First-principles data

r²SCAN+U run on Co1 O5 P1 Zn1 in P1̄, no. 2 finished: C24 = 1.2 GPa, C25 = 5.0 GPa, C26 = -13.9 GPa, C34 = -10.2 GPa, C35 = -21.9 GPa, C36 = -21.8 GPa
LC-ωPBE run on AlNbO₄ (aluminum niobate) in F4̄3m, no. 216 finished: computed Eg = 11.95 eV
r²SCAN+U run on As2 Ce1 La1 O8 in I4̄m2, no. 119 finished: E_above_hull = 12 meV per atom, ρ = 5.19 g cm⁻³
r²SCAN+D3(BJ) run on CuC₂N₃ (copper(I) dicyanamide) in Cmcm, no. 63, +2% biaxial strain in the (001) plane finished: volume = 13.3 Å³ per atom
r²SCAN run on RbVWO6 in P312 finished: electron DOS effective mass = 4.8 m_0, effective DOS Nc (T = 300 K) = 2.6e+20 cm⁻³, energy offset of the second conduction band from the first = 0.41 eV, hole effective mass = 1.7 m_0, mdh* = 1.6 m_0, Nv at 300 K = 5e+19 cm⁻³
r²SCAN+rVV10 run on Cl6 Na1 Sn1 Y1 in P3̄1c, no. 163 finished: computed Eg = 3.48 eV
r²SCAN with HSE06 band edges run on GaVO₄ (gallium vanadate) in C2/m, no. 12, antisite Ga on the vanadium sublattice (remark: further charges may be stable) finished: PL band width W(300 K) for electron capture by the -1 state = 0.63 eV
r²SCAN+rVV10 run on HgCdSb2 in P212121 finished: ρ = 7.96 g cm⁻³, energy relative to competing phases = 19 meV per atom, E_coh per atom = 1.94 eV atom⁻¹
r²SCAN run on Au1 Pt9 Sc2 in P4/mmm, no. 123 finished: Sc–Pt nearest-neighbor distance = 2.77 Å, Pt–Au nearest-neighbor distance = 2.80 Å, nearest-neighbour spacing d(Pt–Pt) = 2.80 Å
r²SCAN+rVV10 run on hexagonal TaS₂(0001)/hexagonal Ti(0001) finished: work of separation = 3.34 J/m², closest atomic contact across the interface = 2.36 Å, contact potential difference (CPD) = 1.44 eV
HSE run on Bi4 O11 V2 in P2₁/c, no. 14 finished: computed minimum direct band gap = 3.57 eV
r²SCAN+rVV10 shifted to the HSE06 gap run on C₂H₂KN₉ in P2₁/c, no. 14 finished: zero-frequency electronic refractive index = 1.73, high-frequency dielectric constant ε∞ = 2.99, index of refraction at 589 nm = 1.76, optical birefringence (λ → ∞) = 0.336, birefringence value (Δn) at λ = 589 nm = 0.370, Abbe number Vd = 31